Simulation summary

With r2SCAN meta-GGA, we obtain for RuPS (P21) a hole effective mass at 9 degrees from the crystallographic a direction of 0.50 m_e, a hole effective mass along the b axis of 1.2 m_e and an effective hole mass along a direction tilted 9° from the normal to the a–b plane of 3.8 m_e.